Simulation summary

r2SCAN+U predicts that ZnNiSiO₄ in Cmcm has an average spin moment per Ni atom including induced moments of 2 μB.
r2SCAN+U+rVV10 predicts that CoMn2O6 in C2/m has an average spin moment per Co atom including induced moments of 1 μB and an average spin moment per Mn atom including induced moments of 3 μB.
r²SCAN predicts that Cs₂LaGdO₄ in P3̄m1 has an average spin moment per Gd atom including induced moments of 7 μB.
r2SCAN+U predicts that Rb₂NiAuO₄ in Cm has an average spin moment per Ni atom including induced moments of 1 μB.